First-principles data

[GGA-PBE] AlGa₄As₅ (space group I4̄): cell volume = 478.1 Å³, number of formula units Z = 2, volume per atom = 23.90 Å³
[r²SCAN] CaSnB₂O₆ (space group R3̄): volume of the conventional unit cell (hexagonal axes) = 330.3 Å³, number of atoms in the cell = 30